Computed values

Calculations on Ni3Mo2Mg (space group P4/mmm) with DFT-PBEsol yield a DOS near EF (about ±0.4 eV) of 0.787 states/eV per atom.

With DFT-r2SCAN, we obtain for Pb substituting for Co in PtCoO2 (space group R-3m) (1 in 7) a DOS near EF (about ±0.4 eV) of 0.325 states/eV per atom.

With DFT-PBEsol, we obtain for Al2Co3Ir2Ti (space group P-4m2) a DOS near EF (about ±0.4 eV) of 0.750 states/eV per atom, a spin polarisation in the vicinity of the Fermi level of -42.72 % and a largest atomic spin magnetic moment of 1.472 μB.

With DFT-PBEsol, we obtain for Al substituting for Ge (site 1 of 5) in Ti4GaGe7 (space group C2) (1 in 28) a DOS near EF (about ±0.4 eV) of 0.312 states/eV per atom.

With SCAN+rVV10, we obtain for FeMn3Ta4 (space group Pmmm) a DOS near EF (about ±0.4 eV) of 0.431 states/eV per atom, a spin polarisation in the vicinity of the Fermi level of 41.78 % and a largest atomic spin magnetic moment of 1.331 μB.

With DFT-HSE06, we obtain for MoW5N6 (space group P3m1) a DOS near EF (about ±0.4 eV) of 0.548 states/eV per atom.

Calculations on VHf3N4 (space group Pm-3m) with DFT-PBEsol (remark: not the ground state) yield a DOS near EF (about ±0.4 eV) of 0.421 states/eV per atom, a spin polarisation in the vicinity of the Fermi level of 29.13 %, a G_Hill of 166.5 GPa, an isotropic Young's modulus in the Voigt–Reuss–Hill (VRH) scheme of 414.2 GPa, a largest atomic spin magnetic moment of 1.390 μB and an energy relative to the composition-weighted average of HfN and VN in their Fm-3m forms of 39.71 meV/atom.

Calculations on AuSbAs (space group P213) (P = 1 GPa) with N12 yield a DOS near EF (about ±0.4 eV) of 0.397 states/eV per atom.

With HISS, we obtain for a substitutional copper impurity at the palladium site (site 2 of 4) in Zn3Pd5Sr4 (space group P-6m2) (1 out of 15) a DOS near EF (about ±0.4 eV) of 0.337 states/eV per atom.

With DFT-PBEsol, we obtain for O substituting for N (site 2 of 2) in Nb4Cr4CN3 (space group Amm2) (1 in 6) a DOS near EF (about ±0.4 eV) of 0.406 states/eV per atom.

Calculations on Ge3Bi2Te6 (space group R3m) (+1.5% [11-20] uniaxial strain, lateral dimensions fixed) with r2SCAN+rVV10 yield a DOS near EF (about ±0.4 eV) of 0.223 states/eV per atom, an E_strained − E_unstrained of 1.456 meV/atom and a longitudinal stress in uniaxial tension (+) or compression (−) of 1.025 GPa.

Calculations on Sc4SiSe2S (space group Fmmm) with DFT-r2SCAN yield a DOS near EF (about ±0.4 eV) of 0.381 states/eV per atom.

With r2SCAN+SOC, we obtain for a substitutional chlorine impurity at the sulfur site (site 7 of 10) in MoNbTa3S10 (space group Cm) (1 out of 30) (remark: doubtful: the average over energy may be far from the value at the Fermi level itself, and can even change the other way) a DOS near EF (about ±0.4 eV) of 0.489 states/eV per atom.

With r2SCAN+SOC, we obtain for Mo2TiHf3C4N2 (space group C2) a DOS near EF (about ±0.4 eV) of 0.335 states/eV per atom.

With DFT-HSE06, we obtain for neutral antimony on the indium site in InCa3NSb2 (space group Immm) (35-atom supercell) a DOS near EF (about ±0.4 eV) of 0.062 states/eV per atom.

With optB88-vdW, we obtain for a neutral vacancy on the tellurium sublattice (site 2 of 3) in Ti5Te8 (space group C2/m) (26-atom supercell) a DOS near EF (about ±0.4 eV) of 0.942 states/eV per atom.

With optB86b-vdW, we obtain for Sn9Si2C (space group P3m1) a DOS near EF (about ±0.4 eV) of 0.221 states/eV per atom.

With DFT (LDA), we obtain for CuNiO2 (space group I4122) a DOS near EF (about ±0.4 eV) of 0.618 states/eV per atom.

With DFT-r2SCAN, we obtain for a neutral vacancy on the platinum sublattice (next to 1 Nb and 11 Pt) in Pt7Nb (space group C2/m) (32-atom supercell) a DOS near EF (about ±0.4 eV) of 0.800 states/eV per atom.

With DFT-PBEsol, we obtain for Al2Cu4NbTi (space group P4/mmm) (m/n superlattice, m = 2, n = 2) a DOS near EF (about ±0.4 eV) of 0.603 states/eV per atom, a spin polarisation in the vicinity of the Fermi level of 0.95 % and a largest atomic spin magnetic moment of 0.418 μB.

With DFT-r2SCAN, we obtain for Zr3PO (space group R3c) (R3 order with 100% unlike pairs) a DOS near EF (about ±0.4 eV) of 0.493 states/eV per atom and an energy relative to the R-3 ordering with 25% unlike pairs of 36.54 meV/atom.

With DFT-r2SCAN, we obtain for a neutral Rh vacancy in SrMgRh2Ge2 (space group P4mm) (24-atom cell) a DOS near EF (about ±0.4 eV) of 0.408 states/eV per atom.

With HISS, we obtain for Pd2Ti (space group I4/mmm) a DOS near EF (about ±0.4 eV) of 0.392 states/eV per atom.

Calculations on Ga3Fe5N (space group I4mm) with OFR2 yield a DOS near EF (about ±0.4 eV) of 0.892 states/eV per atom, a spin polarisation in the vicinity of the Fermi level of -28.01 % and a largest atomic spin magnetic moment of 1.749 μB.